| formula | symmetry | case | theory | remark | defect formation enthalpy with the Fermi energy at midgap [eV] |
|---|---|---|---|---|---|
| SrMoN<sub>3</sub> (strontium molybdenum nitride) | P1 | point defect C<sub>N</sub>, site 1a at 0.65 0.38 0.68, in equilibrium with the phases into which the crystal would decompose | r2SCAN with HSE06 band edges | - | 1.09 |
| skutterudite iridium triarsenide | - | point defect S<sub>As</sub>, in the growth that favours it most | r2SCAN with HSE06 band edges | - | 0.65 |
| SnB<sub>4</sub>O<sub>7</sub> (tin tetraborate) | Pmn2<sub>1</sub> | point defect Be<sub>B</sub>, site 4b at 0.25 0.82 0.91, in the growth that favours it most | r2SCAN with HSE06 band edges | further charges may be stable | -0.16 |
| chalcopyrite InAlAs2 | I-42d | Sn on In's site, in the growth that favours it most | r2SCAN+rVV10 with HSE06 band edges | further charges may be stable | 0.15 |
| InSe<sub>3</sub> (indium selenide) | P1 | point defect H<sub>i</sub>, in the growth that favours it most | r2SCAN+rVV10 with HSE06 band edges | further charges may be stable | 0.93 |
| Mg3Nb2O8 | Cmce | Li on Mg's site, site 8e at 0.25 0.13 0.25, in the growth that favours it most | r2SCAN with HSE06 band edges | further charges may be stable | 0.25 |
| SrSiO3 | Pm-3m | interstitial H, in the growth that favours it most | r2SCAN with HSE06 band edges | further charges may be stable | 1.90 |
| Ca<sub>2</sub>SiSe<sub>4</sub> | Pnma | point defect Si<sub>i</sub>, in the growth that favours it most | r2SCAN+rVV10 with HSE06 band edges | - | 2.56 |
| TeSe<sub>5</sub> | C2 | point defect P<sub>Se</sub>, site 2b at 0 0.95 0.5, in the growth that favours it most | r2SCAN+rVV10 with HSE06 band edges | - | 0.79 |
| delafossite AgInO2 | R-3m | Cl on O's site, in equilibrium with the phases into which the crystal would decompose | r2SCAN with HSE06 band edges | further charges may be stable | 2.15 |
| ZnInAsTe | R3m | Al on Zn's site, in the growth that favours it most | r2SCAN+rVV10 with HSE06 band edges | - | 0.11 |
| wurtzite aluminum nitride | - | point defect Fe<sub>i</sub>, in the growth that favours it most | r2SCAN with HSE06 band edges | - | 5.98 |
| Ti3W(PO4)6 | R3 | Cl on O's site, site 9b at 0.18 0.72 0.83, in the growth that favours it most | r2SCAN with HSE06 band edges | further charges may be stable | 0.87 |
| Sc3InS6 | R3 | Cr on Sc's site, site 3a at 0 0 0.2, in the growth that favours it most | r2SCAN with HSE06 band edges | - | 0.31 |
| ordered SiSe<sub>1.5</sub>S<sub>0.5</sub> | Cm | point defect Al<sub>Si</sub>, in the growth that favours it most | r2SCAN+rVV10 with HSE06 band edges | further charges may be stable | 0.28 |
| wurtzite-stannite SnHgAg<sub>2</sub>Se<sub>4</sub> | - | point defect Nd<sub>Hg</sub>, in the growth that favours it most | r2SCAN+rVV10 with HSE06 band edges | - | 0.83 |
| ordered AgInSe<sub>0.5</sub>S<sub>1.5</sub> | C2 | point defect F<sub>Se</sub>, in the growth that favours it most | r2SCAN+rVV10 with HSE06 band edges | - | 1.08 |
| Mg3HgSe4 | Pmn21 | Li on Mg's site, site 4b at 0.25 0.33 0.5, in the growth that favours it most | r2SCAN+rVV10 with HSE06 band edges | further charges may be stable | 0.37 |
| ordered MgGe<sub>0.5</sub>Si<sub>0.5</sub>N<sub>2</sub> | Pmn2<sub>1</sub> | point defect O<sub>N</sub>, site 2a at 0 0.64 0.65, in the growth that favours it most | r2SCAN with HSE06 band edges | - | 1.29 |
| FeSi<sub>2</sub> (iron disilicide) | Cmce | point defect P<sub>Si</sub>, site 16g at 0.13 0.23 0.45, in the growth that favours it most | r2SCAN with HSE06 band edges | further charges may be stable | 0.60 |
| Sr<sub>6</sub>SeS<sub>5</sub> | C2/m | point defect Fe<sub>Sr</sub>, site 8j at 0.25 0.33 0.75, in the growth that favours it most | r2SCAN+rVV10 with HSE06 band edges | - | 1.47 |
| Y<sub>2</sub>(CN<sub>2</sub>)<sub>3</sub> (yttrium carbodiimide) | R-3c | point defect La<sub>Y</sub>, in equilibrium with the phases into which the crystal would decompose | r2SCAN with HSE06 band edges | - | 0.40 |
| Ta<sub>2</sub>PdS<sub>6</sub> (tantalum palladium sulfide) | C2/m | point defect Vac<sub>Ta</sub>, in the growth that favours it most | r2SCAN+rVV10 with HSE06 band edges | - | 3.00 |
| zinc-blende Ge<sub>0.5</sub>Si<sub>0.5</sub> | F-43m | point defect Ta<sub>i</sub>, in the growth that favours it most | r2SCAN with HSE06 band edges | - | 4.83 |